{"compound": "Ag8Zn2Ga", "space_group": "C2/m", "method": "r2SCAN", "cell volume (22 atoms) [Å³]": 364.1, "volume per atom [Å³]": 16.55}
{"compound": "Ta2MoZnGa", "space_group": "Pmc21", "method": "PET-OMAD-S (machine-learned potential)", "cell volume (10 atoms) [Å³]": 155.0, "volume per atom [Å³]": 15.50}